Computed values

Calculations on orthorhombic PtPu2 (No. 62) with r²SCAN (remark: One compound that might be among its lowest competing phases, Pu31Pt20 (space group I4/mcm, with 102 atoms in its primitive cell), went uncalculated, so the energy above the hull may be too low) yield an energy above the hull (EAH) of 17 meV/atom.

Calculations on monoclinic CsSeO3F (No. 14) with r²SCAN yield an energy above the hull (EAH) of 0.0 meV/atom, an energy of cohesion of 3.55 eV atom⁻¹ and a theoretical density of 3.85 g/cm3.